Computed values

PBEsol, quasi-harmonic to first order, at constant pressure, with the electrons' part, if any gives Pm$_3$Er (P6$_3$/mmc) a constant-pressure heat capacity at 300 K calculated with PBEsol of 103.6 J/(mol K). PBEsol, quasi-harmonic to first order, at constant pressure, with the electrons' part, if any gives Ti$_{10}$SiSb$_5$ (I422) a constant-pressure heat capacity at 300 K calculated with PBEsol of 386 J/(mol K). PBEsol, quasi-harmonic to first order, at constant pressure, with the electrons' part, if any gives Lu$_3$Au$_3$Sb$_4$ (I$\bar{4}$3d) a constant-pressure heat capacity at 300 K calculated with PBEsol of 250 J/(mol K). PBEsol, quasi-harmonic to first order, at constant pressure, with the electrons' part, if any predicts that Zn5Be4Fe3Si6O24 (P1) has a constant-pressure heat capacity at 300 K calculated with PBEsol of 714 J/(mol K).